{"compound": "ordered Ti2In0.5Al0.5", "space_group": "No. 12", "method": "r2SCAN", "energy above the ground-state hull [meV atom⁻¹]": 39, "cohesion energy [eV per atom]": 4.37, "total DOS at the Fermi energy [per eV per atom]": 0.44, "bare linear specific-heat coefficient γb [mJ/(mol K²)]": 3.12, "D_calc [g/cm³]": 5.25}
{"compound": "Cu5Ge2S7", "space_group": "No. 5", "method": "r2SCAN", "energy above the ground-state hull [meV atom⁻¹]": 0.0, "cohesion energy [eV per atom]": 3.85, "total DOS at the Fermi energy [per eV per atom]": 0.40, "bare linear specific-heat coefficient γb [mJ/(mol K²)]": 13.2, "D_calc [g/cm³]": 4.51}